Computed values

[r²SCAN] Sc2Ni3B6 [Cmmm]: energy above the convex hull = 10 meV/atom, cohesive energy of the solid = 6.00 eV atom⁻¹, DOS at EF = 0.40 per eV per atom, bare Sommerfeld coefficient = 10.3 mJ/(mol K²), mass per unit volume = 5.21 g/cm^3
[r²SCAN] EuPt2InSi [P4/nmm]: energy above the convex hull = 0.0 meV/atom, cohesive energy of the solid = 5.12 eV atom⁻¹, DOS at EF = 0.73 per eV per atom, bare Sommerfeld coefficient = 8.60 mJ/(mol K²), mass per unit volume = 11.42 g/cm^3, E_form (SOC) = -0.978 eV atom⁻¹
[r²SCAN] HfZr12Al3 [P4/mmm]: energy above the convex hull = 34 meV/atom, cohesive energy of the solid = 5.54 eV atom⁻¹, DOS at EF = 0.97 per eV per atom, bare Sommerfeld coefficient = 36.5 mJ/(mol K²), mass per unit volume = 6.51 g/cm^3, E_form (SOC) = -0.205 eV atom⁻¹
[r²SCAN] La7CoPt4 [Cm]: energy above the convex hull = 57 meV/atom, cohesive energy of the solid = 5.43 eV atom⁻¹, DOS at EF = 0.71 per eV per atom, bare Sommerfeld coefficient = 20.0 mJ/(mol K²), mass per unit volume = 8.71 g/cm^3, E_form (SOC) = -0.819 eV atom⁻¹